Computed values

Q: What does r2SCAN give for columbite-type ZnV<sub>2</sub>O<sub>6</sub> (110) (O-terminated, with O and V beneath)?
A: The specific surface energy is 0.73 J m-2.

Task: estimate the PET-OMAD-S+D3(BJ) (machine-learned potential) result for CaSbAsO<sub>6</sub> (space group P312).
Answer: bulk elastic modulus 117 GPa

Q: What does r2SCAN give for Ag2MgZr2F14 (space group C2/m)?
A: The largest sphere-integrated spin magnetisation is 0.47 Bohr magnetons.

Q: What does r2SCAN+U give for BaCoInO<sub>4</sub> (space group P-1)?
A: The maximum local magnetic moment is 2.87 Bohr magnetons, the magnetisation μ<sub>0M</sub> is 0.00 T and the FM stabilisation energy against the most favourable competing order is -160 meV per magnetic atom.

Task: estimate the r2SCAN result for BaIn<sub>2</sub>Si<sub>2</sub> (space group Cmcm).
Answer: ħω_p 2.45 eV, √⟨v_F²⟩ 5.85 ×10⁵ m/s, figure of merit ρ<sub>0λ</sub> 50.6 ×10⁻¹⁶ Ω m², minimum plasma frequency 1.96 eV, maximum Drude plasma frequency 2.98 eV and ρλ along the most favorable axis 35.5 ×10⁻¹⁶ Ω m²

Task: estimate the HSE06 result for RbNaPb<sub>2</sub>Bi<sub>2</sub> (space group P3m1).
Answer: calculated energy gap 0.15 eV

Task: estimate the r2SCAN result for PdBaSbO6 (space group P312).
Answer: modulus of rigidity 23.2 GPa, E 64.3 GPa, transverse contraction ratio 0.39, ρ<sub>calc</sub> 5.49 g/cc, hydrostatic bulk modulus 88.4 GPa and A<sub>U</sub> 6.9

Task: estimate the PET-OMATPES (a learned potential that was trained on r2SCAN), at its own relaxed structure and not DFT's result for L12 PtCu<sub>3</sub>.
Answer: mean atomic volume 12.5 Å3/atom

Task: estimate the r2SCAN+rVV10 result for BaBi2Sb (space group C2/m).
Answer: hyperbolic bandwidth 0.14 eV and ⟨ε<sub>2</sub>^inter⟩ (800–2500 nm) 29

Task: estimate the r2SCAN result for La<sub>2</sub>Ir<sub>3</sub>PtSb<sub>4</sub> (space group P-4m2).
Answer: ε′(633 nm) 2.4 and imaginary permittivity ε″ at 633 nm 11

Task: estimate the r2SCAN result for SmCuPb (space group P6<sub>3</sub>mc).
Answer: ρ<sub>calc</sub> 10.01 g/cc, energy relative to competing phases 25 meV/atom and electronic DOS g(E<sub>F</sub>) 0.13 per eV per atom

Q: What does r2SCAN give for Ca<sub>3</sub>Hf<sub>2</sub>NbN<sub>6</sub> (space group C2/m)?
A: The Fermi-level density of states g(E<sub>F</sub>) in the presence of SOC is 0.17 per eV per atom and the cohesion energy calculated with SO coupling is 6.11 eV per atom.

Task: estimate the r2SCAN result for Cu<sub>3</sub>PSe<sub>3</sub>S (space group Cm).
Answer: C46 -0.7 GPa

Q: What does HSE06 give for PuTiI<sub>4</sub> (space group C2/m)?
A: The calculated energy gap is 0.47 eV.

Q: What does r2SCAN with spin–orbit coupling give for CdZn<sub>4</sub>Te<sub>4</sub>Se (space group Imm2)?
A: The undoped a-axis Seebeck coefficient at 900 K is -400 μV/K, the undoped b-axis Seebeck coefficient at 900 K is -599 μV/K and the thermoelectric power of the undoped crystal parallel to the c axis at 900 K is -505 μV/K.

Task: estimate the HSE06 result for Ca<sub>9</sub>Sn<sub>3</sub>O<sub>2</sub> (0001) (space group P-3m1) (Ca<sub>3</sub>Sn-terminated, with O, Ca<sub>3</sub>Sn and O beneath, from the bulk band edges).
Answer: surface ionisation energy 3.84 eV